With GFN1-xTB (tight binding), we obtain for Sn3Ge4C in P3m1 a unit cell volume (8 atoms) of 187.0 Å³ and a volume per atom of 23.38 Å³.
With MACE-MPA-0 (machine-learned potential), we obtain for FeTe in P63/mmc a unit cell volume of 73.98 Å³ and a number of atoms in the cell of 4.
With DFT (PBE), we obtain for wurtzite CdSe in P63mc a unit cell volume (Z = 2) of 120.3 Å³.
With r2SCAN+U, we obtain for NiF3 in #88 a unit cell volume (Z = 8) of 479.7 Å³ and a volume per atom of 14.99 Å³.
With r2SCAN meta-GGA, we obtain for CsCo4Te4 in #12 a unit cell volume of 966.2 Å³ and a number of atoms in the cell of 36.
Calculations on CaRh2PdC in #123 with r2SCAN meta-GGA yield a unit cell volume of 72.35 Å³ and a number of atoms in the cell of 5.
With r2SCAN meta-GGA, we obtain for Sr2Mn3Bi2O2 in I4/mmm a unit cell volume (18 atoms) of 374.8 Å³ and a volume per atom of 20.82 Å³.
Calculations on Ba2Ag5Zn3 in P-4m2 with r2SCAN meta-GGA yield a unit cell volume of 235.8 Å³ and a number of formula units Z of 1.
With MACE-MPA-0 (machine-learned potential), we obtain for 2-MnP4 a unit cell volume (Z = 2) of 143.3 Å³ and a volume per atom of 14.33 Å³.
Calculations on chalcopyrite CuAlSe2 with DFT (PBEsol) yield a unit cell volume (Z = 4) of 341.5 Å³.
Calculations on BaCaZr2O6 in #121 with r2SCAN meta-GGA yield a unit cell volume (20 atoms) of 279.7 Å³.
Calculations on FeGa in #221 with DFT (PBEsol) yield a unit cell volume (2 atoms) of 23.29 Å³.
With CHGNet 0.3.0 (machine-learned potential), we obtain for fcc Ta a unit cell volume of 75.24 Å³, a number of atoms in the cell of 4 and a volume per atom of 18.81 Å³.
Calculations on Tl4SiO4 in P42/n with r2SCAN meta-GGA yield a unit cell volume of 368.1 Å³ and a number of atoms in the cell of 18.
Calculations on FePd in #166 with MACE-MPA-0 (machine-learned potential) yield a unit cell volume (hexagonal axes) of 84.51 Å³, a number of atoms in the cell of 6 and a volume per atom of 14.09 Å³.
With r2SCAN+rVV10, we obtain for NaLuTe2 in #166 a unit cell volume (hexagonal axes, 12 atoms) of 361.3 Å³ and a volume per atom of 30.11 Å³.
Calculations on Mg3Pt in #185 with r2SCAN meta-GGA yield a unit cell volume of 451.0 Å³, a number of atoms in the cell of 24 and a volume per atom of 18.79 Å³.
Calculations on MgZn3S4 in #215 with PET-MAD-S 1.6+D3(BJ) (machine-learned potential) yield a unit cell volume of 160.0 Å³, a number of atoms in the cell of 8 and a volume per atom of 20.00 Å³.
Calculations on SrCuP in #194 with PET-OMat-S (machine-learned potential) yield a unit cell volume (6 atoms) of 125.8 Å³ and a volume per atom of 20.96 Å³.
With r2SCAN+rVV10, we obtain for RuO3 in #18 a unit cell volume (64 atoms) of 775.0 Å³.
Calculations on SnSe2 in #205 with r2SCAN+rVV10 yield a unit cell volume (12 atoms) of 348.8 Å³.
Calculations on FeAu2In2 in P-3m1 with r2SCAN meta-GGA yield a unit cell volume (5 atoms) of 101.2 Å³.
With MACE-MPA-0+D3(BJ) (machine-learned potential), we obtain for K2MnS2 in #72 a unit cell volume of 535.3 Å³ and a number of atoms in the cell of 20.
With HSE06 hybrid DFT, we obtain for Ba2Au2Sn in #71 a unit cell volume of 305.8 Å³ and a number of atoms in the cell of 10.